DFT results

formula	symmetry	system	theory	remark	result
Ag3TeSe4	Cmmm	-0.5% uniaxial strain along [001]	PBEsol	doubtful	density of states within about 0.4 eV of the Fermi level 0.430 states/eV per atom
BaHg2TcF8	P-1	-	r2SCAN	-	mean Bader charge (Ba) 1.77 e; mean Bader charge (Hg) 0.73 e; mean Bader charge (Tc) 2.40 e; mean Bader charge (F) -0.70 e
Mn3Co2RuAs3	Amm2	-	r2SCAN	-	site moments (Co) 0.74 μB; site moments (Ru) 0.11 μB
Mn3RuN	Pmmm	-	r2SCAN	-	plasma frequency 2.77 eV; rms Fermi velocity 2.53 ×10⁵ m/s; resistivity times mean free path 17.7 ×10⁻¹⁶ Ω m²; lowest plasma frequency 1.82 eV; highest plasma frequency 3.86 eV; resistivity times mean free path along best axis 9.66 ×10⁻¹⁶ Ω m²
Ca2Pt2ZnSn3	Cm	-	r2SCAN	-	bulk modulus 74 GPa
Zr6CoAs2	P-62m	-	r2SCAN	-	plasma energy in r2SCAN 3.25 eV; resistivity at 300 K of a square wire 8 nm wide in r2SCAN 35.6 μΩ cm; phonon-limited resistivity at 77 K by Ziman's formula in r2SCAN 9.96 μΩ cm; Drude lifetime of the electrons at 300 K 7.49 fs; rise of the phonon-limited resistivity with temperature at 300 K in r2SCAN 0.359 % per K; ratio of the highest to the lowest resistivity by direction in r2SCAN 3.89
YAlSi2	P-3m1	-	r2SCAN	-	volume 19.7 Å³ per atom
CaRh4P3	P4/mmm	-	r2SCAN	-	colour CIELAB (L*) 78; colour CIELAB (a*) -6; colour CIELAB (b*) 8; colour CIELAB (C*) 10
Mg2SbH	P2_1/m	-	r2SCAN	-	hole mass (along b) 0.15 m_e; hole mass (at 5° from c) 0.70 m_e; hole mass (at 5° from the normal to the bc plane) 11 m_e
WCoNi2	I-4m2	-	r2SCAN	-	unscreened plasma energy of free electrons 4.01 eV; least unscreened plasma energy over polarisations 3.41 eV; lowest plasmon 15.69 eV; sunlight absorbed by an opaque piece 40 %; daylight through a 10 nm film 11 %; width of hyperbolic range 0.00 eV
TaBe	Cmcm	(0 4 1) surface plane	PBEsol	-	surface energy 3.15 J/m²
Y6Si2SeS3	C2/m	-	r2SCAN	-	resistivity times mean free path along worst axis 27.7 ×10⁻¹⁶ Ω m²
La3SiBr3	I4_132	-	r²SCAN+rVV10	-	plasma frequency 1.65 eV; rms Fermi velocity 2.94 ×10⁵ m/s; resistivity times mean free path 57.0 ×10⁻¹⁶ Ω m²
NaGaO2 (sodium metagallate)	Pna2_1	Mn_Ga defect	r²SCAN with HSE06 band edges	-	emission width at 300 K (hole capture at charge 0) 0.70 eV
BaCaCu2Si2	P-3m1	-	r2SCAN	-	nearest neighbours (Cu–Si) 2.37 Å; nearest neighbours (Ca–Cu) 3.14 Å; nearest neighbours (Ba–Si) 3.45 Å
YAlCO	P63mc	-	r2SCAN	-	rms displacement at 298 K (O, c) 0.059 Å; rms displacement at 298 K (O, perpendicular to c) 0.074 Å